According to r²SCAN, CsHfON (space group Pca21) has a Hf–O nearest-neighbor distance of 1.90 Å, a Hf–N nearest-neighbor distance of 2.06 Å and a Cs–O nearest-neighbor distance of 3.05 Å.
According to r²SCAN, ScZr2 (space group Cmcm, no. 63) has an elastic stiffness constant C44 of 42.1 GPa, an elastic stiffness constant C55 of 42.7 GPa and an elastic stiffness constant C66 of 49.0 GPa.
According to r²SCAN, iodosodalite (Na4Al3Si3O12I) has a longitudinal piezoelectric e constant maximised over direction of 0.33 C/m², an effective d33 along the optimum direction of 4.6 pC/N, a largest shear component of the piezoelectric strain tensor of 8.0 pC/N, a magnitude of the hydrostatic piezoelectric coefficient dh of 0.0 pC/N, a maximum longitudinal g coefficient of 95.2 mV m/N and a (k_t²)_max of 2.1 %.
At the r²SCAN level, Ti2PdPt9 (space group P4/mmm) shows an elastic stiffness constant C11 of 347 GPa, an elastic stiffness constant C12 of 205 GPa, an elastic stiffness constant C13 of 202 GPa, an elastic stiffness constant C33 of 349 GPa, an elastic stiffness constant C44 of 108 GPa and an elastic stiffness constant C66 of 125 GPa.
According to r²SCAN, La2Pt4InSi3 (space group P-4m2, no. 115) has an ε2 at 0.5 eV excluding the intraband (Drude) term of 71, an ε2 at 0.75 eV excluding the intraband (Drude) term of 52, an ε2 at 1 eV excluding the intraband (Drude) term of 27, an ε2 at 1.25 eV excluding the intraband (Drude) term of 18, an ε2 at 1.5 eV excluding the intraband (Drude) term of 15 and an ε2 at 2 eV excluding the intraband (Drude) term of 11.
According to r²SCAN+rVV10 with HSE06 band edges, a vanadium interstitial in V2O3(SeO3)2 (space group P2_1/c, no. 14) (in the growth that favours it most) (remark: further charges may be stable) has an energy of formation for net charge +4 with the electron chemical potential at the VBM of -5.46 eV, an energy of formation for net charge +3 with the electron chemical potential at the VBM of -4.29 eV and an energy of formation for net charge +2 with the electron chemical potential at the VBM of -2.43 eV.
At the r²SCAN level, TiNbMoIr (space group F-43m, no. 216) shows a reflectance at 450 nm of 63 %, a reflectance at 550 nm of 63 %, a reflectance at 633 nm of 69 % and a reflectance at 650 nm of 68 %.
At the r²SCAN+rVV10 level, melt-quenched amorphous SiO2–GeO2 (89 mol% SiO2, 11 mol% GeO2) (remark: a learned potential made the glass) shows a density of 2.391 g/cm3, a modulus of elasticity of 65.360 GPa, an average coordination number of the cations of 4.005, an average bond length d_avg of 1.635 Å and a ΔEf of -2.828 eV/atom.
At the HSE level, In3GaAs3Sb (space group Pmm2, no. 25) shows a cell volume per atom of 28.5 Å3/atom.
At the GW (G0W0@r²SCAN) level, MgZr2O5 (space group Cmcm, no. 63) shows a calculated Eg^dir of 7.01 eV, a Z factor at the valence band edge of 0.77, a renormalisation factor Z at the conduction-band minimum of 0.81, a bandgap calculated with spin–orbit coupling (SOC) of 6.89 eV and a calculated minimum vertical band gap in the presence of SOC of 7.01 eV.
At the r²SCAN level, Hf6InN (3-2-12) (space group R-3, no. 148) shows a work function of 3.75 eV.
At the r²SCAN level, Ru3AlGe2 (space group Cmmm, no. 65) shows a ρλ figure of merit along the worst transport axis of 16.7 ×10⁻¹⁶ Ω m².
According to r²SCAN+rVV10, Fr2KSb (space group P4/nmm, no. 129) has a calculated bandgap energy of 0.88 eV.
According to r²SCAN, BaSc2O4 (space group Cmcm) has a pressure derivative of the band gap of -5.0 meV/GPa, a calculated dE_g/d ln V of 0.72 eV, a calculated derivative of the smallest direct gap with respect to ln V of 0.58 eV and a K of 144 GPa.
At the phonons alone in r²SCAN, at 300 K level, Sc3GaN (space group Pm-3m, no. 221) (spin-orbit: if heavy) shows a resistivity due to electron-phonon scattering at 300 K of 22.03 micro-ohm cm and an electron mean free path λ at 300 K (r2SCAN, with any SOC correction) of 9.1 nm.
At the HSE level, Sr2ZnO3 (001) (space group C2/c, no. 15) (17.7 Å film) shows a mean nearest-neighbour distance of 2.105 Å, a vertical distance between the film's topmost and bottommost nuclei of 16.85 Å and a minimum atomic pair distance r_min of 1.897 Å.